DFT results

| crystal | symmetry | method | result |
|---|---|---|---|
| La$_{4}$Ir$_{2}$S | C2/m | DFT-r2SCAN | average La Bader charge 1.37 e; average Ir Bader charge -2.00 e; average S Bader charge -1.48 e |
| CrAm$_{6}$Si$_{2}$S$_{14}$ | P3 | DFT-r2SCAN | average Cr Bader charge 1.36 e; average Am Bader charge 1.76 e; average Si Bader charge 2.72 e; average S Bader charge -1.24 e |
| PrPd2As2 | I4/mmm | DFT-r2SCAN | average Pr Bader charge 1.64 e; average Pd Bader charge -0.35 e; average As Bader charge -0.47 e |
| Pt$_{3}$Au | R$\bar{3}$m | DFT-r2SCAN | average Pt Bader charge -0.01 e; average Au Bader charge 0.04 e |
| CaCd2TeO6 | P21/c | DFT-r2SCAN | average Ca Bader charge 1.61 e; average Cd Bader charge 1.33 e; average Te Bader charge 3.43 e; average O Bader charge -1.28 e |
| Cs$_{2}$CdSnO$_{4}$ | I$\bar{4}$ | DFT-r2SCAN | average Cs Bader charge 0.84 e; average Cd Bader charge 1.24 e; average Sn Bader charge 2.32 e; average O Bader charge -1.31 e |
| Sr11InP9 | Iba2 | r²SCAN+rVV10 | average Sr Bader charge 1.39 e; average In Bader charge 0.58 e; average P Bader charge -1.76 e |
| BiIn$_{2}$GaS$_{6}$ | C2/c | r²SCAN+rVV10 | average Bi Bader charge 1.42 e; average In Bader charge 1.40 e; average Ga Bader charge 1.30 e; average S Bader charge -0.92 e |
| Co2Rh2Ir3 | C2/m | DFT-r2SCAN | average Co Bader charge 0.47 e; average Rh Bader charge -0.04 e; average Ir Bader charge -0.28 e |
| AgCrF$_{4}$ | P2$_{1}$/c | r²SCAN+U | average Ag Bader charge 0.82 e; average Cr Bader charge 2.08 e; average F Bader charge -0.72 e |
| C$_{5}$H$_{8}$BrIN$_{2}$OS | P$\bar{1}$ | r²SCAN+rVV10 | average Br Bader charge -0.52 e |
| Sc3PTe2 | C2/c | DFT-r2SCAN | average Sc Bader charge 1.58 e; average P Bader charge -2.02 e; average Te Bader charge -1.37 e |
| EuRh2 | Fd-3m | DFT-r2SCAN | average Eu Bader charge 1.28 e; average Rh Bader charge -0.64 e |
| Cr3RuN | Pm-3m | DFT-r2SCAN | average Cr Bader charge 0.94 e; average Ru Bader charge -1.11 e; average N Bader charge -1.71 e |
| Cs3Pb2CeSe6 | C2/m | r²SCAN+rVV10 | average Cs Bader charge 0.77 e; average Pb Bader charge 0.99 e; average Ce Bader charge 1.86 e; average Se Bader charge -1.02 e |
| BaAu$_{6}$Ga | R$\bar{3}$m | DFT-r2SCAN | average Ba Bader charge 1.45 e; average Au Bader charge -0.38 e; average Ga Bader charge 0.82 e |
| YZrAu$_{6}$ | Pmm2 | DFT-r2SCAN | average Y Bader charge 1.86 e; average Zr Bader charge 1.87 e; average Au Bader charge -0.62 e |
| Li4AlRuO6 | C2 | DFT-r2SCAN | average Li Bader charge 0.90 e; average Al Bader charge 2.58 e; average Ru Bader charge 2.08 e; average O Bader charge -1.38 e |
| Ca2Ni6SiB | R-3m | DFT-r2SCAN | average Ca Bader charge 1.36 e; average Ni Bader charge -0.36 e; average Si Bader charge -0.07 e; average B Bader charge -0.46 e |
| LaPt$_{2}$Zn | R$\bar{3}$m | DFT-r2SCAN | average La Bader charge 1.67 e; average Pt Bader charge -1.06 e; average Zn Bader charge 0.46 e |
| BiF$_{4}$ | I4/mmm | r²SCAN+rVV10 | average Bi Bader charge 2.64 e; average F Bader charge -0.66 e |
| Ba$_{7}$Al$_{4}$Ge$_{9}$ | Fmm2 | DFT-r2SCAN | average Ba Bader charge 1.22 e; average Al Bader charge 1.24 e; average Ge Bader charge -1.50 e |
| Sr$_{2}$Cu$_{5}$Au$_{12}$ | R$\bar{3}$m | DFT-r2SCAN | average Sr Bader charge 1.49 e; average Cu Bader charge 0.29 e; average Au Bader charge -0.37 e |
| Ba$_{2}$RhO$_{3}$F | P4/nmm | DFT-r2SCAN | average Ba Bader charge 1.57 e; average Rh Bader charge 1.25 e; average O Bader charge -1.18 e; average F Bader charge -0.86 e |
| BaAgAu10 | Pmmm | DFT-r2SCAN | average Ba Bader charge 1.42 e; average Ag Bader charge 0.33 e; average Au Bader charge -0.18 e |
| Ti$_{8}$VSb$_{2}$ | Immm | DFT-r2SCAN | average Ti Bader charge 0.58 e; average V Bader charge -0.91 e; average Sb Bader charge -1.87 e |
| CsCuIBr$_{6}$ | P1 | r²SCAN+rVV10 | average Cs Bader charge 0.86 e; average Cu Bader charge 0.79 e; average I Bader charge 0.76 e; average Br Bader charge -0.40 e |
| LaIr$_{4}$In$_{6}$ | I$\bar{4}$2m | DFT-r2SCAN | average La Bader charge 1.54 e; average Ir Bader charge -1.16 e; average In Bader charge 0.52 e |
| CeTcSi | Pnma | DFT-r2SCAN | average Ce Bader charge 1.15 e; average Tc Bader charge -0.74 e; average Si Bader charge -0.40 e |
| GaTe | C2/m | r²SCAN+rVV10 | average Ga Bader charge 0.52 e; average Te Bader charge -0.52 e |
| MnP$_{2}$O$_{7}$ | P6$_{3}$/m | r²SCAN+U | average Mn Bader charge 2.17 e; average P Bader charge 3.91 e; average O Bader charge -1.43 e |
| C$_{7}$H$_{5}$CuN$_{4}$S | P2$_{1}$/c | r²SCAN+rVV10 | average Cu Bader charge 0.67 e; average C Bader charge 0.14 e; average N Bader charge -0.47 e; average H Bader charge 0.07 e; average S Bader charge -0.08 e |